Within r²SCAN+rVV10, ZrCO4 (I4_1/amd) is found to have a cell volume V (24 atoms) of 223.9 Å³ and a volume per atom of 9.330 Å³.